First-principles data

formula; symmetry; system; method; remark; result
TiNiGe2; P4/nmm; -; DFT-r2SCAN; -; density of electronic states at εF 0.63 per eV per atom
zincblende Si0.5Ge0.5; -; oxygen–vacancy complex (O_i–v_Si), ordered alloy; DFT-HSE06; "v_Si–O_i(0) can rearrange into a lower defect; at or just beyond a band edge in HSE06"; "(+1/0) CTL above the VBM -0.09 eV; (+1/0) CTL below the CBM 1.18 eV"
Mn3CoB2; Fmm2; -; PBEsol+DMFT; -; "maximum dynamically screened moment of a d shell in the paramagnetic state 1.527 μ_B; maximum equal-time d-shell moment 2.433 μ_B; quasiparticle mass enhancement 2.404"
h-BN; P63/mmc; Cd on B's site; DFT-HSE06; -; "0–0 transition energy for electron capture starting from charge state 0 3.07 eV; reorganisation energy λ for electron capture by a centre of charge 0 0.53 eV; mean phonon energy of the q → q − 1 electron-capture transition with q = 0 132 meV; classical nonradiative multiphonon (NMP) barrier for electron capture in charge state 0 3.09 eV; PL peak position for radiative electron capture by the 0 charge state 2.55 eV; spectral width of the emission at T = 300 K (e⁻ capture, initial q = 0) 0.62 eV"
AgCuCdSiSe4; I-4, tetragonal; temperature: 300; derived from AMSET without the carriers' screening of phonons (r²SCAN's bands fitted to HSE06's, with spin-orbit coupling), and from the phonons' Boltzmann equation (r²SCAN); -; peak n-type ZT at 600 K with the lattice thermal conductivity scaled from 300 K 0.459
Sn2VI6; C2/m, monoclinic; -; DFT-HSE06; -; "calculated minimum vertical gap between the valence and conduction bands 2.35 eV; calculated E_gap with SO coupling 2.23 eV"
CaPdCuZn; R3m, rhombohedral; -; PET-OMat-S (machine-learned potential); -; "c44 14.60 GPa; Voigt-Reuss-Hill Poisson ratio ν_VRH 0.288; longitudinal wave velocity of the polycrystalline aggregate 3.650 km s⁻¹; transverse sound velocity vt of the polycrystalline aggregate 1.992 km s⁻¹; Debye characteristic temperature from elastic data 243.7 K"
HfMnGa5; P4/mmm, tetragonal; -; DFT-r2SCAN; -; "Mn quadrupolar coupling magnitude 16.5 MHz; highest Mn NQR frequency 4.96 MHz"